## BeFeGe2O6 (C2/c)
r²SCAN+U results
conventional cell volume (Z = 4): 450.0 Å³